Simulation summary

Formula & Space group & Method & Result \\
\hline
Ir3B2 & Fdd2, orthorhombic & r2SCAN & electric field gradient Vzz at B -0.34 ×10²¹ V/m²; EFG asymmetry parameter η at the B site 0.81 \\
Ag3GeI2F6 & C2/m & r2SCAN & electric field gradient Vzz at Ge 1.04 ×10²¹ V/m²; EFG asymmetry parameter η at the Ge site 0.12; modulus of the germanium nuclear quadrupole coupling e²Qq/h 4.92 MHz; highest pure quadrupole resonance frequency of germanium 0.818 MHz; electric field gradient Vzz at I -30.5 ×10²¹ V/m²; EFG asymmetry parameter η at the I site 0.16 \\
YMg3Co & P21/m, monoclinic & r2SCAN & electric field gradient Vzz at Y 5.42 ×10²¹ V/m²; EFG asymmetry parameter η at the Y site 0.60; electric field gradient Vzz at Co -2.88 ×10²¹ V/m²; EFG asymmetry parameter η at the Co site 0.87; modulus of the cobalt nuclear quadrupole coupling e²Qq/h 29.3 MHz; highest pure quadrupole resonance frequency of cobalt 5.76 MHz \\
Cu2MnGe & P4/mmm, tetragonal & r2SCAN & electric field gradient Vzz at Cu -2.42 ×10²¹ V/m²; EFG asymmetry parameter η at the Cu site 0.20; modulus of the copper nuclear quadrupole coupling e²Qq/h 12.9 MHz; highest pure quadrupole resonance frequency of copper 6.48 MHz; electric field gradient Vzz at Mn -1.87 ×10²¹ V/m²; EFG asymmetry parameter η at the Mn site 0.00 \\
La2Zn4Ge3Si & P-4m2 & r2SCAN & electric field gradient Vzz at La 2.55 ×10²¹ V/m²; EFG asymmetry parameter η at the La site 0.23; modulus of the lanthanum nuclear quadrupole coupling e²Qq/h 12.7 MHz; highest pure quadrupole resonance frequency of lanthanum 2.71 MHz; electric field gradient Vzz at Si -4.37 ×10²¹ V/m²; EFG asymmetry parameter η at the Si site 0.00 \\
ScRh4ZnAl2 & P4/mmm, tetragonal & r2SCAN & electric field gradient Vzz at Sc -0.07 ×10²¹ V/m²; EFG asymmetry parameter η at the Sc site 0.00; modulus of the scandium nuclear quadrupole coupling e²Qq/h 0.372 MHz; highest pure quadrupole resonance frequency of scandium 0.080 MHz; electric field gradient Vzz at Rh -2.91 ×10²¹ V/m²; EFG asymmetry parameter η at the Rh site 0.42 \\
K2CoPt2O6 & C2/m, monoclinic & r2SCAN+U & electric field gradient Vzz at K -4.28 ×10²¹ V/m²; EFG asymmetry parameter η at the K site 0.06; modulus of the potassium nuclear quadrupole coupling e²Qq/h 6.25 MHz; highest pure quadrupole resonance frequency of potassium 3.12 MHz; electric field gradient Vzz at Co 11.1 ×10²¹ V/m²; EFG asymmetry parameter η at the Co site 0.13 \\
LaMgSn & P63/mmc & r2SCAN & electric field gradient Vzz at Mg 0.63 ×10²¹ V/m²; EFG asymmetry parameter η at the Mg site 0.00; modulus of the magnesium nuclear quadrupole coupling e²Qq/h 3.02 MHz; highest pure quadrupole resonance frequency of magnesium 0.906 MHz; electric field gradient Vzz at Sn 0.73 ×10²¹ V/m²; EFG asymmetry parameter η at the Sn site 0.00 \\
anti-Ruddlesden-Popper Ca4Sb2O & - & r2SCAN+rVV10 & electric field gradient Vzz at Sb -2.89 ×10²¹ V/m²; EFG asymmetry parameter η at the Sb site 0.00; modulus of the antimony nuclear quadrupole coupling e²Qq/h 37.9 MHz; highest pure quadrupole resonance frequency of antimony 11.4 MHz; electric field gradient Vzz at O 3.24 ×10²¹ V/m²; EFG asymmetry parameter η at the O site 0.00 \\
GdPd2Si & Pnma & r2SCAN & electric field gradient Vzz at Gd 9.12 ×10²¹ V/m²; EFG asymmetry parameter η at the Gd site 0.56; modulus of the gadolinium nuclear quadrupole coupling e²Qq/h 280 MHz; highest pure quadrupole resonance frequency of gadolinium 147 MHz; electric field gradient Vzz at Pd -6.70 ×10²¹ V/m²; EFG asymmetry parameter η at the Pd site 0.76 \\
CoMnSe4 & P2/m, monoclinic & r2SCAN+rVV10 & electric field gradient Vzz at Co -1.24 ×10²¹ V/m²; EFG asymmetry parameter η at the Co site 0.90; modulus of the cobalt nuclear quadrupole coupling e²Qq/h 12.6 MHz; highest pure quadrupole resonance frequency of cobalt 2.46 MHz; electric field gradient Vzz at Mn -0.63 ×10²¹ V/m²; EFG asymmetry parameter η at the Mn site 0.80 \\
K3Ca2TaO6 & C2/m, monoclinic & r2SCAN & electric field gradient Vzz at Ca 3.36 ×10²¹ V/m²; EFG asymmetry parameter η at the Ca site 0.02; modulus of the calcium nuclear quadrupole coupling e²Qq/h 3.32 MHz; highest pure quadrupole resonance frequency of calcium 0.711 MHz; electric field gradient Vzz at Ta 8.29 ×10²¹ V/m²; EFG asymmetry parameter η at the Ta site 0.01 \\
ZrRhIrGa & I-4m2, tetragonal & r2SCAN & electric field gradient Vzz at Zr -1.13 ×10²¹ V/m²; EFG asymmetry parameter η at the Zr site 0.00; modulus of the zirconium nuclear quadrupole coupling e²Qq/h 4.79 MHz; highest pure quadrupole resonance frequency of zirconium 1.44 MHz; electric field gradient Vzz at Rh 2.86 ×10²¹ V/m²; EFG asymmetry parameter η at the Rh site 0.00 \\
Rb4Ac3ScS8 & R-3m & r2SCAN+rVV10 & electric field gradient Vzz at Sc 0.48 ×10²¹ V/m²; EFG asymmetry parameter η at the Sc site 0.00; modulus of the scandium nuclear quadrupole coupling e²Qq/h 2.53 MHz; highest pure quadrupole resonance frequency of scandium 0.543 MHz; electric field gradient Vzz at Ac 21.0 ×10²¹ V/m²; EFG asymmetry parameter η at the Ac site 0.43 \\
SrAu4Zn & C2/m, monoclinic & r2SCAN & electric field gradient Vzz at Sr -2.74 ×10²¹ V/m²; EFG asymmetry parameter η at the Sr site 0.56; modulus of the strontium nuclear quadrupole coupling e²Qq/h 20.2 MHz; highest pure quadrupole resonance frequency of strontium 3.27 MHz; electric field gradient Vzz at Zn -2.44 ×10²¹ V/m²; EFG asymmetry parameter η at the Zn site 0.76 \\
Ti3ZnC2 & P63/mmc, hexagonal & r2SCAN & electric field gradient Vzz at Zn -10.2 ×10²¹ V/m²; EFG asymmetry parameter η at the Zn site 0.00; modulus of the zinc nuclear quadrupole coupling e²Qq/h 30.1 MHz; highest pure quadrupole resonance frequency of zinc 9.04 MHz; electric field gradient Vzz at C 0.36 ×10²¹ V/m²; EFG asymmetry parameter η at the C site 0.00 \\
Na2Ag2CdCl6 & C2/m, monoclinic & r2SCAN & electric field gradient Vzz at Na 0.33 ×10²¹ V/m²; EFG asymmetry parameter η at the Na site 0.19; modulus of the sodium nuclear quadrupole coupling e²Qq/h 0.832 MHz; highest pure quadrupole resonance frequency of sodium 0.418 MHz; electric field gradient Vzz at Ag -3.75 ×10²¹ V/m²; EFG asymmetry parameter η at the Ag site 0.09 \\
CaBiCuS3 & P21/m, monoclinic & r2SCAN & electric field gradient Vzz at Ca 0.71 ×10²¹ V/m²; EFG asymmetry parameter η at the Ca site 0.73; modulus of the calcium nuclear quadrupole coupling e²Qq/h 0.698 MHz; highest pure quadrupole resonance frequency of calcium 0.141 MHz; electric field gradient Vzz at Bi -12.6 ×10²¹ V/m²; EFG asymmetry parameter η at the Bi site 0.37 \\
Mg2Sn3O8 & P63mc, hexagonal & r2SCAN & electric field gradient Vzz at Sn 10.6 ×10²¹ V/m²; EFG asymmetry parameter η at the Sn site 0.26 \\
GdNiCuSi2 & I-4m2, tetragonal & r2SCAN & electric field gradient Vzz at Gd 0.88 ×10²¹ V/m²; EFG asymmetry parameter η at the Gd site 0.00; modulus of the gadolinium nuclear quadrupole coupling e²Qq/h 27.1 MHz; highest pure quadrupole resonance frequency of gadolinium 13.5 MHz; electric field gradient Vzz at Ni -0.29 ×10²¹ V/m²; EFG asymmetry parameter η at the Ni site 0.00 \\
CaAlSi2 & P-3m1, trigonal & r2SCAN & electric field gradient Vzz at Ca 0.60 ×10²¹ V/m²; EFG asymmetry parameter η at the Ca site 0.00; modulus of the calcium nuclear quadrupole coupling e²Qq/h 0.590 MHz; highest pure quadrupole resonance frequency of calcium 0.126 MHz; electric field gradient Vzz at Al 0.83 ×10²¹ V/m²; EFG asymmetry parameter η at the Al site 0.00 \\
Sc2Ru3Sn & Cmmm, orthorhombic & r2SCAN & electric field gradient Vzz at Sc -0.16 ×10²¹ V/m²; EFG asymmetry parameter η at the Sc site 0.15; modulus of the scandium nuclear quadrupole coupling e²Qq/h 0.867 MHz; highest pure quadrupole resonance frequency of scandium 0.185 MHz; electric field gradient Vzz at Sn 7.98 ×10²¹ V/m²; EFG asymmetry parameter η at the Sn site 0.30 \\
U3Pt3Sb4 & I-43d, cubic & r2SCAN & electric field gradient Vzz at Sb -17.7 ×10²¹ V/m²; EFG asymmetry parameter η at the Sb site 0.01; modulus of the antimony nuclear quadrupole coupling e²Qq/h 232 MHz; highest pure quadrupole resonance frequency of antimony 69.7 MHz \\
Nb6PtAu & Pm-3, cubic & r2SCAN & electric field gradient Vzz at Nb 7.50 ×10²¹ V/m²; EFG asymmetry parameter η at the Nb site 0.41; modulus of the niobium nuclear quadrupole coupling e²Qq/h 58.1 MHz; highest pure quadrupole resonance frequency of niobium 9.54 MHz; electric field gradient Vzz at Pt 0.00 ×10²¹ V/m²; electric field gradient Vzz at Au 0.00 ×10²¹ V/m² \\